Calculated properties

zinc-blende cadmium telluride (F-43m) by HSEsol -> volume of the unit cell 271.7 Å³, number of atoms in the cell 8
CSSc2 (P63/mmc) by HSE06 hybrid DFT -> volume of the unit cell 122.0 Å³, number of formula units Z 2
CsHg2InTe4 (I222) by PET-OMat-S (machine-learned potential) -> volume of the unit cell (Z = 2) 707.2 Å³
Hg6MgS2Se5 (R3m) by DFT (PBEsol) -> volume of the unit cell (hexagonal axes, Z = 3) 1152 Å³, volume per atom 27.43 Å³
C5Ta2Ti3 (Immm) by DFT (PBEsol) -> volume of the unit cell (Z = 2) 206.9 Å³
LiN2Ta (I-42d) by DFT (PBEsol) -> volume of the unit cell 206.8 Å³, number of formula units Z 4, volume per atom 12.92 Å³
Br7In4 (R-3m) by DFT (PBEsol) -> volume of the unit cell (hexagonal axes, Z = 6) 2244 Å³
Al4NiSi2Y2 (I4/mmm) by r2SCAN meta-GGA -> volume of the unit cell 322.0 Å³, number of atoms in the cell 18, volume per atom 17.89 Å³
CoRuCu10 (Pm) by r2SCAN meta-GGA (remark: doubtful) -> volume of the unit cell 140.6 Å³, number of formula units Z 1, volume per atom 11.71 Å³
Bi2InNa (P4/mmm) by r2SCAN meta-GGA -> volume of the unit cell 115.6 Å³, number of atoms in the cell 4, volume per atom 28.91 Å³
AgCuF6Pt (P42nm) by r2SCAN meta-GGA -> volume of the unit cell 248.8 Å³, number of formula units Z 2
CoNiPd (P3m1) by DFT (PBE) -> volume of the unit cell 37.86 Å³, number of formula units Z 1
Cd2Al2O5 (R3m) by DFT (PBEsol) -> volume of the unit cell (hexagonal axes) 315.1 Å³, number of atoms in the cell 27
Al2ZnZr (P4/mmm) by SCAN+rVV10 -> volume of the unit cell (Z = 1) 65.97 Å³
IrMgZn (I4mm) by PET-OMAD-S (machine-learned potential) -> volume of the unit cell (6 atoms) 88.16 Å³
BaCl6Pd (R-3m) by r2SCAN+D3(BJ) (remark: doubtful) -> volume of the unit cell (hexagonal axes, 24 atoms) 602.1 Å³